| formula | symmetry | theory | total magnetic moment per formula unit [μB] |
|---|---|---|---|
| Li3CuHgZnSnSiS8 | P2 | r²SCAN | 0.00 |
| Cu₄GeO₄ | I4̄m2, no. 119 | HSE06 | 0.00 |